DFT results

## ScAsSe (Pnma)
HSE06 results
volume of the unit cell: 234.8 Å³
number of formula units Z: 4
volume per atom: 19.56 Å³

## HfZrIr2W2 (Imm2)
MS-B86bl results
volume of the unit cell: 207.2 Å³
number of formula units Z: 2

## silicon dioxide (C2)
BKS (force field) results
volume of the unit cell: 423.4 Å³
number of atoms in the cell: 24

## Cs3InSb2 (Pnma)
r2SCAN+rVV10 results
volume of the unit cell: 2113 Å³
number of atoms in the cell: 48

## Sr2Sc2(B2O5)(BO3)2 (P-1)
r2SCAN results
volume of the unit cell (19 atoms): 220.4 Å³
volume per atom: 11.60 Å³

## cubic silicon pyrophosphate (Pa-3)
r2SCAN results
volume of the unit cell: 449.6 Å³
number of atoms in the cell: 40
volume per atom: 11.24 Å³

## RbCu3O2 (C2/c)
r2SCAN results
volume of the unit cell: 491.8 Å³
number of atoms in the cell: 24

## ordered Sn0.5Ge0.5Se2 (C2)
r2SCAN results
volume of the unit cell: 364.6 Å³
number of atoms in the cell: 12

## Zr2SnTiTe8 (C2/m)
r2SCAN+D3(BJ) results
volume of the unit cell (24 atoms): 755.7 Å³

## KScPb2O6 (Amm2)
r2SCAN results
volume of the unit cell: 305.7 Å³
number of formula units Z: 2
volume per atom: 15.28 Å³

## LiZnPO4 (I-4)
r2SCAN results
volume of the unit cell: 165.0 Å³
number of formula units Z: 2

## LaAgBiSb (P4/nmm)
r2SCAN+rVV10 results
volume of the unit cell: 218.6 Å³
number of atoms in the cell: 8

## germanium monoselenide (F-43m)
r2SCAN results
volume of the unit cell (8 atoms): 247.4 Å³

## NbMo2VSi4 (Pmm2)
PBEsol results
volume of the unit cell: 115.1 Å³
number of formula units Z: 1

## Mo8C3P (P422)
r2SCAN results
volume of the unit cell (Z = 1): 148.3 Å³

## AgBiSF2 (Cmcm)
LDA results
remark: doubtful: it relaxed to a cell whose proportions differ from the given one's by over 8%
volume of the unit cell (Z = 4): 369.6 Å³